Calculated properties

At the r2SCAN+U with the gap of HSE06, with independent particles level, RbNiAsO₄ in R3̄ shows a thin-film extinction coefficient (k) at λ = 248 nm of 0.00 and a Re(ñ) of the film at 248 nm of 1.95.
At the r2SCAN, with independent particles level, Sc₄Ag₃Ga in P4/mmm shows a thin-film extinction coefficient (k) at λ = 248 nm of 1.80 and a Re(ñ) of the film at 248 nm of 2.09.
According to r2SCAN+rVV10 with the gap of HSE06, with independent particles, barite-type lead(II) chromate has a thin-film extinction coefficient (k) at λ = 248 nm of 0.85 and a Re(ñ) of the film at 248 nm of 2.42.
At the r2SCAN+U with the gap of HSE06, with independent particles level, Cu₅(SeO₃)₄Cl₂ in P2₁/c shows a thin-film extinction coefficient (k) at λ = 248 nm of 0.42 and a Re(ñ) of the film at 248 nm of 1.93.